[hybrid DFT (HSE06)] amorphous In2O3, interstitial O, mean over sites (remark: this method failed its lab check; a learned potential made the glass): effective correlation energy U for charge state 0 = 1.79 eV, effective correlation energy U for charge state -1 = -1.10 eV
[hybrid DFT (HSE06)] SiNO glass (atomic ratio Si:N:O = 36.4:18.2:45.5), holes trapped by the film itself, mean of the individual site values (remark: this method failed its lab check in oxides; a learned potential made the glass; HSE06 spreads holes too much in silica): effective correlation energy U for charge state +1 = 1.36 eV
[hybrid DFT (HSE06)] TiO glass (atomic ratio Ti:O = 33.3:66.7), Ti-site Ru, mean of the individual site values (remark: this method failed its lab check; a learned potential made the glass): effective correlation energy U for charge state +1 = 0.79 eV, effective correlation energy U for charge state 0 = 0.70 eV, effective correlation energy U for charge state -1 = 0.65 eV
[hybrid DFT (HSE06)] amorphous Si2N2O, Ta on Si's site, mean over sites (remark: this method failed its lab check in oxides; a learned potential made the glass): effective correlation energy U for charge state 0 = 0.91 eV
[hybrid DFT (HSE06)] AlO glass (atomic ratio Al:O = 40:60), Al-site Si, mean of the individual site values (remark: this method failed its lab check; a learned potential made the glass): effective correlation energy U for charge state 0 = -1.13 eV
[hybrid DFT (HSE06)] TeO glass (atomic ratio Te:O = 33.3:66.7), Te-site Sb, mean of the individual site values (remark: this method failed its lab check; a learned potential made the glass): effective correlation energy U for charge state 0 = -1.53 eV